With PET-OMAD-S (machine-learned potential), we obtain for Sn2ScIn (Fm-3m, No. 225) a cell volume V of 393.7 Å³ and a number of atoms in the cell of 16.

Calculations on TaNbO5 (Pmc21, No. 26) with PW91 yield a cell volume V of 243.0 Å³ and a number of formula units Z of 2.

With SevenNet-l3i5 (machine-learned potential), we obtain for Sr2ScTaO6 (Amm2) a cell volume V of 274.4 Å³ and a number of atoms in the cell of 20.

Calculations on Rb3Al11O18 (P-3m1, No. 164) with r²SCAN+rVV10 yield a cell volume V (Z = 1) of 377.6 Å³ and a volume per atom of 11.80 Å³.

With DFT-HSE06, we obtain for NbIrCoAl (F-43m, No. 216) a cell volume V of 229.7 Å³ and a number of atoms in the cell of 16.

With DFT-r2SCAN, we obtain for Ti6PdSn (P-3, No. 147) a cell volume V of 405.5 Å³ and a number of formula units Z of 3.

Calculations on Zr4Pt4SnGeSi2 (Pm, No. 6) with DFT-PBEsol yield a cell volume V of 233.3 Å³, a number of formula units Z of 1 and a volume per atom of 19.44 Å³.

Calculations on La2Pt2GeSi5 (P4mm, No. 99) with DFT-r2SCAN yield a cell volume V of 187.3 Å³, a number of atoms in the cell of 10 and a volume per atom of 18.73 Å³.

With SevenNet-0 (machine-learned potential), we obtain for MgScNO (Pbcm, No. 57) a cell volume V (Z = 4) of 200.5 Å³.

Calculations on Mg2ZnSeS2 (Cmc21, No. 36) with DFT-HSE06 yield a cell volume V of 549.6 Å³ and a number of atoms in the cell of 24.

Calculations on La5KS8 (I-4, No. 82) with SevenNet-l3i5 (machine-learned potential) yield a cell volume V (Z = 2) of 684.3 Å³ and a volume per atom of 24.44 Å³.

With rMS-RPBEl, we obtain for Pd4Ag2ZnGa (P4/mmm, No. 123) a cell volume V (8 atoms) of 120.2 Å³ and a volume per atom of 15.03 Å³.